Task: estimate the r²SCAN result for TaNi2P2 (P-3m1, No. 164).
Answer: density of states at the Fermi energy including spin-orbit interaction 0.50 per eV per atom and cohesive energy Ec including the spin-orbit interaction 5.36 eV/atom

Task: estimate the r2SCAN+rVV10 result for GeSb4S7 (P21/m) (at 300 K).
Answer: lattice heat conductivity 1.4 W/mK, lattice thermal conductivity κ_pure of isotopically pure material 1.4 W/mK, κph with boundary scattering for 100 nm grains 1.2 W/mK, phonon thermal diffusivity 0.88 mm²/s, constant-volume heat capacity 1.59 MJ/(m³ K) and heat-capacity-weighted phonon–phonon linewidth in per cent of frequency 5.9

Task: estimate the r2SCAN+rVV10 result for KScSiSe4 (P2_1/m, No. 11).
Answer: magnitude of the Sc quadrupole coupling constant 16.0 MHz, highest ν_NQR(Sc) 3.14 MHz, Vzz at the Si nucleus 0.91 ×10²¹ V/m² and silicon electric field gradient (EFG) asymmetry parameter 0.81

Q: What does r²SCAN give for ScPd4In (C2/m)?
A: The Vzz at the Sc nucleus is 1.48 ×10²¹ V/m², the scandium electric field gradient (EFG) asymmetry parameter is 0.29, the magnitude of the Sc quadrupole coupling constant is 7.87 MHz, the highest ν_NQR(Sc) is 1.67 MHz, the Vzz at the In nucleus is 1.97 ×10²¹ V/m² and the indium electric field gradient (EFG) asymmetry parameter is 0.05.

Q: What does PET-OMAD-S (machine-learned potential) give for CdHg3ZnTe5 (R3m) (remark: without LO-TO splitting)?
A: The highest phonon wavenumber at q = 0 (without LO–TO splitting) is 181 cm⁻¹.

Task: estimate the r²SCAN result for Ba2Mg4In3Al (P-4m2, No. 115).
Answer: ρ_calc 4.21 g/cm³

Q: What does LDA give for ZrTiTe2 (P-6m2, No. 187) (superlattice with 1/1 periodicity)?
A: The 589 nm reflectivity is 43.46 %, the RI at 589 nm is 3.317, the k (589 nm) is 2.198, the RI at 193 nm is 1.654 and the k (193 nm) is 2.253.

Q: What does r2SCAN+U shifted to the HSE06 gap give for Li2Fe4O3F8 (P-1, No. 2)?
A: The refractive index extrapolated to infinite wavelength is 1.73, the high-frequency dielectric constant is 3.00, the RI at 589 nm is 1.78, the static electronic birefringence is 0.154, the birefringence Δn at 589 nm is 0.185 and the Abbe number Vd is 19.